{"formula": "Hg2(H4TeO6)(H6TeO6)·2H2O", "sg": "#2", "case": "(010) surface plane, terminated by H (out of HO) over O (out of HO), H (out of HO), H, O (out of HO) and O, from the bulk band edges", "xc": "r2SCAN+rVV10", "surface EA [eV]": 2.12}
{"formula": "C20H26O16Zn2", "sg": "#2", "case": "(1-10) surface plane, terminated by CH2O (out of CH3O2) over C2H2, from the bulk band edges", "xc": "r2SCAN+rVV10", "surface EA [eV]": 3.22}
{"formula": "LaAsO4", "sg": "I41/a", "case": "(001) surface, ending in 2 O over LaAs, from the bulk band edges", "xc": "r2SCAN meta-GGA", "surface EA [eV]": 2.50}
{"formula": "CdBiS2Cl", "sg": "C2/m", "case": "(110) surface, 11.3 Å film", "xc": "DFT (PBEsol)", "surface EA [eV]": 4.02}
{"formula": "Hg2CdS3", "sg": "#9", "case": "(010) surface plane, terminated by HgCdS2 over HgCdS2, from the bulk band edges", "xc": "HSE06 hybrid DFT", "surface EA [eV]": 5.39}
{"formula": "Sr2PtH6", "sg": "Cmce", "case": "(110) surface, 5.1 Å film", "xc": "vdW-DF-cx", "surface EA [eV]": 1.75}
{"formula": "BaYCuS3", "sg": "#63", "case": "(011) surface plane, terminated by Cu over S, from the bulk band edges", "xc": "HSE06 hybrid DFT", "surface EA [eV]": 3.80}
{"formula": "B2CS", "sg": "#122", "case": "(110) surface plane, terminated by B over CS, from the bulk band edges", "xc": "HSE06 hybrid DFT", "surface EA [eV]": 3.50}
{"formula": "InBiTe2", "sg": "#166", "case": "(11-20) surface plane, d_slab = 9.0 Å", "xc": "v2-sregTM", "surface EA [eV]": 3.92}
{"formula": "CuCrSe2", "sg": "#160", "case": "(11-20) surface plane, terminated by CuCrSe2 over CuCrSe2, from the bulk band edges", "xc": "HSE06 hybrid DFT", "surface EA [eV]": 4.50}
{"formula": "C6H12Ga4O18P6", "sg": "#2", "case": "(10-1) surface plane, terminated by half a plane of O over half a plane of H, half a plane of H, half a plane of O and CO, from the bulk band edges", "xc": "HSE06 hybrid DFT", "surface EA [eV]": 3.04}
{"formula": "Ba4SSe3", "sg": "R-3m", "case": "(11-20) surface, 4.6 Å film", "xc": "SOGGA", "surface EA [eV]": 1.66}
{"formula": "Sr2AlGeP", "sg": "#11", "case": "(10-1) surface plane, terminated by Ge over Sr, from the bulk band edges", "xc": "r2SCAN+rVV10", "surface EA [eV]": 2.73}
{"formula": "CuAuGa2O4", "sg": "#187", "case": "(10-10) surface plane, terminated by CuO2 over 2 Ga, from the bulk band edges", "xc": "r2SCAN meta-GGA", "surface EA [eV]": 4.43}
{"formula": "Gd3(BO3)S3", "sg": "#2", "case": "(011) surface plane, terminated by S over O, from the bulk band edges", "xc": "r2SCAN meta-GGA", "surface EA [eV]": 3.90}
{"formula": "antiperovskite Ca3PbO", "sg": "Pm-3m", "case": "(111) surface, ending in half a plane of O over Ca3Pb, from the bulk band edges", "xc": "r2SCAN meta-GGA", "surface EA [eV]": 3.25}
{"formula": "BaNbO3", "sg": "#194", "case": "(10-10) surface plane, terminated by half a plane of Ba2O2 over 2 O, from the bulk band edges", "xc": "HSE06 hybrid DFT", "remark": "The ionisation energy lies outside the usual range, so it may be wrong", "surface EA [eV]": 1.09}
{"formula": "LiCaUF8", "sg": "#82", "case": "(112) surface plane, terminated by F over F and F, from the bulk band edges", "xc": "r2SCAN+U", "surface EA [eV]": 6.55}
{"formula": "BeAs2", "sg": "#15", "case": "(11-1) surface plane, terminated by Be3As3 over 4 As, from the bulk band edges", "xc": "HSE06 hybrid DFT", "surface EA [eV]": 4.05}
{"formula": "AuAsO4", "sg": "#15", "case": "(021) surface plane, terminated by O over half a plane of Au and As, from the bulk band edges", "xc": "r2SCAN meta-GGA", "surface EA [eV]": 5.84}
{"formula": "La2Mn2O3Se2", "sg": "#139", "case": "(103) surface plane, terminated by Se over O, from the bulk band edges", "xc": "HSE06 hybrid DFT", "surface EA [eV]": 2.28}
{"formula": "TiSnPtS6", "sg": "#8", "case": "atomically thin sheet, 1 layer thick", "xc": "rVV10", "surface EA [eV]": 5.42}
{"formula": "Cu5Sc5O13", "sg": "#1", "case": "(211) surface plane, terminated by O over 3 O, from the bulk band edges", "xc": "HSE06 hybrid DFT", "surface EA [eV]": 4.52}
{"formula": "WO2F2", "case": "atomically thin sheet", "xc": "r2SCAN meta-GGA", "remark": "doubtful", "EA [eV]": 9.36}